DFT results

1. ordered AgSe0.5S0.5 [Cm]: r2SCAN unscreened Drude plasma frequency ħω_p 3.33 eV, lowest principal unscreened plasma frequency 2.14 eV, first (lowest) plasmon energy 3.26 eV, transparency bandwidth above the plasmon resonance 0.02 eV, Q_LSP (−ε′/ε″) at 633 nm 0.68, solar absorptance α_s (opaque) 42 %
2. Cu1 Er3 S7 Sn1 [P63]: r2SCAN ΔE_f -1.65 eV atom⁻¹
3. Ca1 Sn4 Te5 [Immm], temperature: 300: r2SCAN+rVV10 κ_L along the highest-κ direction at 300 K (r2SCAN, BTE) 1.86 W/(m K), directionally averaged lattice thermal conductivity κ_l at 300 K for a monoisotopic composition (Peierls–Boltzmann equation, r2SCAN) 1.28 W/(m K), τ_4ph⁻¹/τ_tot⁻¹ for heat-carrying modes (r2SCAN-BTE, T = 300 K) 27.9 %, thermal-conductivity-weighted median phonon mean free path at 300 K from r2SCAN BTE calculations 3.1 nm, a-axis lattice thermal conductivity at 300 K (r2SCAN, phonon BTE) 1.09 W/(m K), component of the lattice thermal conductivity tensor along b at 300 K (DFT-r2SCAN, BTE) 1.86 W/(m K)
4. Ti2CoB2 [P4/mbm]: r2SCAN mean Bader effective charge Q_B of Ti 1.50 e, mean Bader effective charge Q_B of Co -0.46 e, mean Bader effective charge Q_B of B -1.27 e
5. VC10O6N3H8 [C2]: r2SCAN+rVV10 ΔE_f -0.59 eV atom⁻¹
6. EuIrSn2 [Cmcm]: r2SCAN DOS at the Fermi level (SOC included) 0.75 per eV per atom
7. Ga1 Pd1 Rh1 [I4mm]: r2SCAN rhodium 4d density of states at the Fermi energy per eV per rhodium atom 0.78, palladium 4d density of states at the Fermi energy per eV per palladium atom 0.36, gallium 4s density of states at the Fermi energy per eV per gallium atom 0.052, gallium 4p density of states at the Fermi energy per eV per gallium atom 0.19
8. NdGaO3 [Pnma]: r2SCAN conduction-band effective mass along a 0.40 m_0, effective mass of electrons along the crystallographic b axis 0.52 m_0, m_e* along c 0.56 m_0
9. Cu1 F6 Li2 Ni1 [P21/c]: r2SCAN+U calculated minimum direct band gap 1.66 eV
10. Ti1 Zn2 [P-3m1]: WC ΔE_f -0.16 eV atom⁻¹
11. In1 Pt1 Rh2 [I-4m2]: r2SCAN Pt-projected spin moment magnitude from a calculation with spin-orbit coupling 0.16 μ_B, spin contribution to the total magnetic moment with SOC 1.13 μB per formula unit
12. Ca1 In4 O8 Sr1 [F-43m], on the lattice of SrCaSc4O8: r2SCAN (remark: without LO-TO splitting) highest phonon wavenumber at q = 0 (without LO–TO splitting) 668 cm-1
13. As1 P1 Si1 Zn1 [I212121], Li_Zn center: DD-RSH-CAM acceptor ionization energy (0/-1) 0.04 eV, (0/-1) acceptor level below the conduction band 1.81 eV
14. film of crystalline Zr3Hf on hafnium oxide, interfacial oxygen 2 nm⁻²: r2SCAN with HSE06 band edges (remark: a learned potential made the glass; doubtful) p-type Schottky barrier 4.431 eV
15. Ga1 Mg1 Si1 Y3 [I4/mmm]: PBEsol polycrystalline P-wave velocity 4.415 km/s, transverse elastic wave velocity in the polycrystal 2.212 km/s, Debye temperature Θ_D from the average sound velocity 260.2 K
16. Bi1 In3 Te1 [P21/m]: r2SCAN+rVV10 stiffness matrix element C44 22.7 GPa, stiffness matrix element C55 15.4 GPa, stiffness matrix element C66 14.9 GPa, stiffness matrix element C15 2.0 GPa, stiffness matrix element C25 2.5 GPa, stiffness matrix element C35 -1.9 GPa